FeCo2Ni2 (R3m), -1.5% biaxial strain in the (0001) plane by MEAM (force field) => total energy per atom referenced to zero strain 5.993 meV atom⁻¹, mean in-plane stress (negative in compression) -5.933 GPa
MnRh2Cu (P4/mmm) by r2SCAN => C11 268 GPa, C12 128 GPa, C13 171 GPa, C33 221 GPa, C44 130 GPa, C66 99.5 GPa
Ba₂BN₂F (Pnma), B vacancy (V_B) by HSE06 => (0/-) charge transition level above the VBM 2.68 eV, (0/-) charge transition level below the CBM 1.01 eV, (-/2-) charge transition level above the VBM 3.59 eV, (-/2-) charge transition level below the CBM 0.11 eV, (2-/3-) charge transition level above the VBM 3.67 eV, (2-/3-) charge transition level below the CBM 0.02 eV
PuP₂H₈Cl₆ (Fm-3m) by HSE06 => calculated minimum direct energy gap 3.22 eV
RbAgReBr6 (P-31c) by r2SCAN+rVV10 => EFG tensor eigenvalue Vzz for Re -0.39 ×10²¹ V/m², ηQ(Re) 0.10, unsigned quadrupole coupling constant (QCC) of Re 18.4 MHz, max. NQR freq. (Re) 5.50 MHz, EFG tensor eigenvalue Vzz for Br 31.9 ×10²¹ V/m², ηQ(Br) 0.31
Mo₂NiBaO₈ (R-3) by r2SCAN+U shifted to the HSE06 gap => direct absorption edge (α = 1 μm⁻¹) 4.99 eV, calculated E_onset − Eg 0.21 eV, direct absorption edge (α = 10 μm⁻¹) 5.04 eV, direct absorption coefficient at 589 nm 0.00 per μm, η_max of an ideal 0.5 μm thick solar cell (direct transitions only) 0.0 %
FrZn4P3 (P4/mmm) by HSE06 => calculated minimum direct energy gap 0.85 eV, calculated band gap in the presence of spin-orbit coupling 0.81 eV, calculated lowest direct bandgap including spin-orbit interaction 0.81 eV
Al₄MnSr (Pmma) by r2SCAN => D(EF) 0.37 per eV per atom
Cd₄SiSe₆ (Cc) by r2SCAN+rVV10 => calculated energy band gap 1.31 eV [experiment: band gap = 1.74 eV (single crystal, direct, photocurrent quantum yield spectra)]
InMg₂SbN₄ (Pmn2₁), substitutional Si impurity at the Sb site (Si_Sb) by HSE06 => (0/-) charge transition level above the VBM 0.82 eV, (0/-) charge transition level below the CBM 1.43 eV
Eu₂Sr₂BaCl₁₀ (I4/mmm) by r2SCAN+rVV10 => net magnetic moment μ 0.93 μ_B/atom
Pd₂GeSb (Pmc2₁) by r2SCAN => EFG tensor eigenvalue Vzz for Ge 9.99 ×10²¹ V/m², ηQ(Ge) 0.45, unsigned quadrupole coupling constant (QCC) of Ge 47.3 MHz, max. NQR freq. (Ge) 7.76 MHz, EFG tensor eigenvalue Vzz for Sb 9.47 ×10²¹ V/m², ηQ(Sb) 0.72
Mo₂K₂O₇ (P-1) by RPBE (remark: it relaxed far from the starting structure) => E_f -2.02 eV atom⁻¹
Sc4C3 (I-43d), interstitial Li, in the growth that favours it most by r2SCAN with HSE06 band edges => ΔEf(q = +1) with the Fermi energy at the VBM 2.59 eV, ΔEf(q = 0) with the Fermi energy at the VBM 3.60 eV, ΔEf(q = -1) with the Fermi energy at the VBM 5.38 eV
Ga₃Au₂IrZrHf₂ (Amm2) by r2SCAN => 5d orbital population per Au atom (occupied states) 9.4, EF-referenced center of mass of the occupied Au 5d partial DOS -5.74 eV, 4s orbital population per Ga atom (occupied states) 1.1, EF-referenced center of mass of the occupied Ga 4s partial DOS -7.09 eV, 4p orbital population per Ga atom (occupied states) 2.5, EF-referenced center of mass of the occupied Ga 4p partial DOS -3.38 eV
Cd₂Ir₃Zr₂ (R-3m), -2.4% [1-100] uniaxial strain by r2SCAN => lowest zone-center optical phonon frequency (negative if imaginary) 71.71 1/cm
Np₂TlK₃S₆ (C2/m), Mössbauer signal from 237Np nuclei by r2SCAN+rVV10 => Np isomer shift δ (vs. NpAl₂) -3 mm/s
PbMg₂GePAs₃ (P1) by HISS => conduction-band effective mass 0.12 mₑ
Rh₃Ir (Cmmm) by r2SCAN => intrinsic resistivity at 300 K 5.8 micro-ohm cm
VTiSe₄ (P2/m) by r2SCAN+rVV10 (remark: metallic, and in good metals electrons carry most of the heat) => ratio of bulk modulus to shear modulus 1.61, longitudinal acoustic velocity 3.59 km/s, shear wave velocity 2.09 km/s, mean acoustic wave velocity 2.32 km/s, Debye temperature 249 K, minimum phonon thermal conductivity 0.56 W/m·K
Nb2MoTe6 (C2/m) by r2SCAN+rVV10 => modulus of rigidity 21.4 GPa, elastic modulus 54.1 GPa, Poisson's ratio 0.26, mass per unit volume 7.18 g cm⁻³, bulk modulus B 33.4 GPa, AU 2.6
SrMn2F6 (C2/m) by r2SCAN+U => energy above hull (E_hull) 39 meV atom⁻¹, mass per unit volume 3.63 g cm⁻³
Cmcm HfSi2(021) on Pm-3m HoTl(110) by r2SCAN+rVV10 => work of separation 2.34 J m-2, closest atomic contact across the interface 2.78 Å, ΔΦ (film relative to the substrate) 1.09 eV
RhCaSi (P4/nmm) by HSE06 => K0 54 GPa